Simulation summary

r²SCAN gives Ag4Li (space group #71) a density of electronic states g(E) within roughly 0.2 eV on either side of the Fermi level of 0.253 states/eV per atom, a G_H of 22.49 GPa, a Young's modulus E in the Hill approximation of 61.70 GPa, a polycrystalline Poisson's ratio ν (Hill average) of 0.371, an isotropic aggregate V_P of 3.563 km s⁻¹ and a S-wave velocity of the polycrystalline material of 1.611 km s⁻¹.
optB88-vdW predicts that LaFeGe3 (space group I4mm) has a density of electronic states g(E) within roughly 0.2 eV on either side of the Fermi level of 0.542 states/eV per atom.
HSE06 predicts that AgCrTe4 (space group #10) (remark: not the ground state) has a density of electronic states g(E) within roughly 0.2 eV on either side of the Fermi level of 0.188 states/eV per atom, a spin polarization P close to the Fermi level of 10.39 % and a largest on-site spin moment of 3.402 μB.
LDA predicts that PbCd2SiSb4 (space group #121) has a density of electronic states g(E) within roughly 0.2 eV on either side of the Fermi level of 0.276 states/eV per atom.
PBEsol predicts that the (010) surface plane of Sn5In4 (space group #12) (slab thickness = 7.2 Å) (remark: doubtful) has a density of electronic states g(E) within roughly 0.2 eV on either side of the Fermi level of 0.404 states/eV per atom.
HSE06 gives ZrHf2Mg (space group #99) a density of electronic states g(E) within roughly 0.2 eV on either side of the Fermi level of 0.810 states/eV per atom and an average Fermi velocity of 2.829 10⁵ m/s.
HSE06 gives CdPd3 (space group #221) a density of electronic states g(E) within roughly 0.2 eV on either side of the Fermi level of 0.628 states/eV per atom and an average Fermi velocity of 5.891 10⁵ m/s.
rev-vdW-DF2 gives PtTiSe4 (space group #10) (at a pressure of 1.5 GPa) a density of electronic states g(E) within roughly 0.2 eV on either side of the Fermi level of 0.361 states/eV per atom.
PBEsol predicts that the (010) surface plane of InGeTe3 (space group #11) (slab thickness = 4.2 Å) has a density of electronic states g(E) within roughly 0.2 eV on either side of the Fermi level of 0.503 states/eV per atom.
vdW-DF-cx predicts that PdVSi (space group #194) has a density of electronic states g(E) within roughly 0.2 eV on either side of the Fermi level of 1.017 states/eV per atom, a spin polarization P close to the Fermi level of 23.26 % and a largest on-site spin moment of 0.323 μB.
r²SCAN predicts that the (110) surface plane of GaCo2V (space group #225) (slab thickness = 8.0 Å) (remark: doubtful) has a density of electronic states g(E) within roughly 0.2 eV on either side of the Fermi level of 0.573 states/eV per atom, a spin polarization P close to the Fermi level of 5.27 % and a largest on-site spin moment of 1.331 μB.
BLYP gives the (100) surface plane of Zn2SnSb2 (space group #108) (slab thickness = 16.6 Å) a density of electronic states g(E) within roughly 0.2 eV on either side of the Fermi level of 0.266 states/eV per atom.